Calculated properties

| Formula | Space group | System | Functional | Remark | Result |
|---|---|---|---|---|---|
| SrBa2BN3 | P4/mmm | electrons as charge carriers | HSE06 + spin-orbit coupling | - | highest power factor over relaxation time (300 K) 8.9 ×10¹⁰ W/(m K² s); highest power factor over relaxation time (600 K) 28 ×10¹⁰ W/(m K² s); highest power factor over relaxation time (900 K) 55 ×10¹⁰ W/(m K² s) |
| Ca2SrTe3 | Immm | p-type carriers | r2SCAN + spin-orbit coupling | - | highest power factor over relaxation time (300 K) 5.1 ×10¹⁰ W/(m K² s); highest power factor over relaxation time (600 K) 14 ×10¹⁰ W/(m K² s); highest power factor over relaxation time (900 K) 24 ×10¹⁰ W/(m K² s) |
| Ba3Sr4O7 | Immm | holes | r2SCAN + spin-orbit coupling | - | highest power factor over relaxation time (300 K) 23 ×10¹⁰ W/(m K² s); highest power factor over relaxation time (600 K) 53 ×10¹⁰ W/(m K² s); highest power factor over relaxation time (900 K) 68 ×10¹⁰ W/(m K² s) |
| Ti2BaO5 | C2 | electrons as charge carriers | r2SCAN + spin-orbit coupling | - | highest power factor over relaxation time (300 K) 5.1 ×10¹⁰ W/(m K² s); highest power factor over relaxation time (600 K) 12 ×10¹⁰ W/(m K² s); highest power factor over relaxation time (900 K) 19 ×10¹⁰ W/(m K² s) |
| cubic CdRbF3 | - | p-type carriers | r2SCAN + spin-orbit coupling | - | highest power factor over relaxation time (300 K) 35 ×10¹⁰ W/(m K² s); highest power factor over relaxation time (600 K) 64 ×10¹⁰ W/(m K² s); highest power factor over relaxation time (900 K) 87 ×10¹⁰ W/(m K² s) |
| AlBi3O6 | Cmc21 | p-type carriers | r2SCAN + spin-orbit coupling | - | highest power factor over relaxation time (300 K) 15 ×10¹⁰ W/(m K² s); highest power factor over relaxation time (600 K) 25 ×10¹⁰ W/(m K² s); highest power factor over relaxation time (900 K) 28 ×10¹⁰ W/(m K² s) |
| MgSO4·5H2O | P-1 | electrons as charge carriers | HSE06 + spin-orbit coupling | - | highest power factor over relaxation time (300 K) 3.0 ×10¹⁰ W/(m K² s); highest power factor over relaxation time (600 K) 8.5 ×10¹⁰ W/(m K² s); highest power factor over relaxation time (900 K) 15 ×10¹⁰ W/(m K² s) |
| ZnBaO2 | Cmcm | electrons as charge carriers | r2SCAN + spin-orbit coupling | - | highest power factor over relaxation time (300 K) 2.5 ×10¹⁰ W/(m K² s); highest power factor over relaxation time (600 K) 7.0 ×10¹⁰ W/(m K² s); highest power factor over relaxation time (900 K) 16 ×10¹⁰ W/(m K² s) |
| WBa3O6 | C2/m | p-type carriers | HSE06 + spin-orbit coupling | - | highest power factor over relaxation time (300 K) 6.2 ×10¹⁰ W/(m K² s); highest power factor over relaxation time (600 K) 18 ×10¹⁰ W/(m K² s); highest power factor over relaxation time (900 K) 26 ×10¹⁰ W/(m K² s) |
| Ag3VO4 | I-42m | electrons | HSE06 + spin-orbit coupling | - | highest power factor over relaxation time (300 K) 3.5 ×10¹⁰ W/(m K² s); highest power factor over relaxation time (600 K) 9.7 ×10¹⁰ W/(m K² s); highest power factor over relaxation time (900 K) 17 ×10¹⁰ W/(m K² s) |
| half-Heusler IrNbGe | - | p-type carriers | r2SCAN + spin-orbit coupling | The undoped crystal's own electrons and holes change the coefficient by 10 μV/K or more up to 10¹⁹ per cm³ at 900 K, and the second set's often at heavier doping and lower temperature too. Those values hang on the gap, and on giving electrons and holes the same relaxation time. HSE06 gives these bands a gap of 1.27 eV | highest power factor over relaxation time (300 K) 34 ×10¹⁰ W/(m K² s); highest power factor over relaxation time (600 K) 99 ×10¹⁰ W/(m K² s); highest power factor over relaxation time (900 K) 160 ×10¹⁰ W/(m K² s) |
| c-Zr3N4 | I-43d | holes | r2SCAN + spin-orbit coupling | The undoped crystal's own electrons and holes change the coefficient by 10 μV/K or more up to 10¹⁸ per cm³ at 900 K, and the second set's often at heavier doping and lower temperature too. Those values hang on the gap, and on giving electrons and holes the same relaxation time. r2SCAN usually makes a gap too narrow. HSE06 gives these bands a gap of 1.53 eV | highest power factor over relaxation time (with a coefficient of at least 100 microvolt per K, 300 K) 10 ×10¹⁰ W/(m K² s) |
| triclinic NbRbO3 | - | p-type carriers | r2SCAN + spin-orbit coupling | The holes are so heavy that they may hop rather than move in bands, which the calculation assumes | highest power factor over relaxation time (300 K) 6.1 ×10¹⁰ W/(m K² s); highest power factor over relaxation time (600 K) 7.2 ×10¹⁰ W/(m K² s); highest power factor over relaxation time (900 K) 8.1 ×10¹⁰ W/(m K² s) |
| Ba6ZrS8 | Fm-3m | electrons | r2SCAN + spin-orbit coupling | - | highest power factor over relaxation time (300 K) 11 ×10¹⁰ W/(m K² s); highest power factor over relaxation time (600 K) 27 ×10¹⁰ W/(m K² s); highest power factor over relaxation time (900 K) 40 ×10¹⁰ W/(m K² s) |
| In4AsP3 | Amm2 | holes | r2SCAN + spin-orbit coupling | The undoped crystal's own electrons and holes change the coefficient by 10 μV/K or more up to 10¹⁸ per cm³ at 900 K, and the second set's often at heavier doping and lower temperature too. Those values hang on the gap, and on giving electrons and holes the same relaxation time. r2SCAN usually makes a gap too narrow. HSE06 gives these bands a gap of 1.06 eV | highest power factor over relaxation time (300 K) 11 ×10¹⁰ W/(m K² s); highest power factor over relaxation time (600 K) 34 ×10¹⁰ W/(m K² s); highest power factor over relaxation time (900 K) 60 ×10¹⁰ W/(m K² s) |
| 6H-perovskite ZnBa3Sb2O9 | - | p-type carriers | HSE06 + spin-orbit coupling | - | highest power factor over relaxation time (300 K) 25 ×10¹⁰ W/(m K² s); highest power factor over relaxation time (600 K) 34 ×10¹⁰ W/(m K² s); highest power factor over relaxation time (900 K) 37 ×10¹⁰ W/(m K² s) |